crystal, symmetry, method, result
Ag3CuAu8, C222, DFT-PBE, unit-cell volume (24 atoms) 488.3 Å³
Li24Nb7O32Ru, No. 160, DFT-r2SCAN, "cell volume (hexagonal axes, 192 atoms) 1766 Å³"